Calculated properties

r²SCAN+rVV10 gives Ag4BrCl2F in #31 a nearest neighbours (Ag–F) of 2.29 Å, a nearest neighbours (Ag–Cl) of 2.42 Å and a nearest neighbours (Ag–Br) of 2.70 Å. PBEsol predicts that Ti2TaVC2 in #8 has a lowest optical phonon at the zone centre (negative if imaginary) of 158.5 cm⁻¹. r2SCAN predicts that Ba2Au5Zn5 in #47 has a width of hyperbolic range of 0.00 eV and a mean interband ε2 from 800 to 2500 nm of 41. r2SCAN predicts that CaYGa in #194 has a mean Bader basin volume (Ca) of 15.7 Å³, a mean Bader basin volume (Y) of 20.2 Å³ and a mean Bader basin volume (Ga) of 42.2 Å³. r2SCAN predicts that Ti2NiRh2 in #36 has a wavelength (dip in reflectance) of 620 nm and a reflectance (dip in reflectance) of 56 %. r2SCAN gives ZrPdZn11 in C2/m a colour CIELAB (L*) of 79, a colour CIELAB (a*) of 3, a colour CIELAB (b*) of 3 and a colour CIELAB (C*) of 4. r²SCAN+rVV10 gives ReH2Br6 in #14 an electron density of states mass of 7.9 m_e, an effective density of conduction states at 300 K of 5.6e+20 per cm³, a distance to the next conduction band of its spin of 0.00 eV, a hole mass of 7.7 m_e, a hole density of states mass of 7.2 m_e and an effective density of valence states at 300 K of 4.8e+20 per cm³. r2SCAN predicts that CaAgGa in #12 has an electrons per atom (filled shells, Ag 4d) of 9.8, a band centre from the Fermi level (filled shells, Ag 4d) of -5.11 eV, an electrons per atom (filled shells, Ga 4s) of 1.4, a band centre from the Fermi level (filled shells, Ga 4s) of -6.28 eV, an electrons per atom (filled shells, Ga 4p) of 2.9 and a band centre from the Fermi level (filled shells, Ga 4p) of -2.19 eV. r2SCAN predicts that a GdNiP(10-10) slab in #194 (terminated by 0.5 Gd (out of 2 Gd) over Ni (out of NiP), P (out of NiP), 1.5 Gd (out of 2 Gd) and NiP) has a tensile surface stress averaged over directions of -0.5 N/m. r2SCAN gives Ca2Cu3Zn4Al in P-4m2 a colour CIELAB (L*) of 92, a colour CIELAB (a*) of -2, a colour CIELAB (b*) of 8 and a colour CIELAB (C*) of 8. r²SCAN+DMFT at 600 K with a fixed double counting predicts that Fe2Co3Al in #164 (double counting: fixed, bands: r2scan, kelvin: 600) has a magnetic ions' share of the states at the poorer edge of the gap by DMFT, taken as 0 if there is no gap or a wide band sets it of 0.00 %. HSE06 predicts that TlScS2 in R-3m has an energy of formation of -1.53 eV/atom. r²SCAN shifted to the HSE06 gap gives Sr2(BO3)Br in #164 a refractive index at 589 nm (across c) of 1.74 and a refractive index at 589 nm (along c) of 1.72. TASK gives Al3P2As in I-4m2 a hole mass (harmonic mean over directions) of 0.355 m_e. HSE06 gives BaGa2SiS6 in #1 a volume of 23.5 Å³/atom. r²SCAN+U+rVV10 predicts that KCaCu2Cl6 in #2 has a magnetisation of 0.043 T and a spin polarisation at Fermi level of -100 %. r²SCAN+U gives pseudobrookite ferric titanate a bulk over shear modulus of 2.60, a longitudinal sound speed of 8.12 km/s, a transverse sound speed of 4.09 km/s, a mean sound speed of 4.59 km/s, a Debye temperature of 606 K and a minimum lattice thermal conductivity of 1.8 W/(m K). PBEsol predicts that BaAg4As2 in #166 has a bulk modulus of 70 GPa. r²SCAN+U shifted to the HSE06 gap predicts that Sm3Fe5O12 in Ia-3d has an onset of direct absorption at 10 per μm of 4.15 eV, a direct absorption at 589 nm of 0.00 per μm and an efficiency of an ideal solar cell 0.5 μm thick by direct absorption of 0.2 %. r²SCAN+rVV10 gives TiSi2 (001) [Fddd]/rhombohedral Bi2Se3 (0001) (remark: this method failed a lab check: work of separation) a work of separation of 0.77 J/m². HSE06 gives Cl at an interstitial site (Cl(i)) in O0.6Ga0.4 glass (remark: this method failed its lab check; a learned potential made the glass) a standard deviation over sites of the transition level above valence band (+1/0) of 0.32 eV, a standard deviation over sites of the transition level above valence band (0/-1) of 0.26 eV and a standard deviation over sites of the transition level above valence band (+1/-1) of 0.28 eV. r²SCAN+rVV10 with HSE06 band edges gives orthorhombic LaYO3 (100) covered by cubic InP (110) a valence offset (film less substrate) of 2.07 eV and a conduction offset (film less substrate) of -2.90 eV. r2SCAN gives Cs2VSeS2 in #12 a r2SCAN gap without the coupling of 0.91 eV. WC gives D03 Fe3Ga (at 2 GPa) a net moment of 1.54 μB/atom.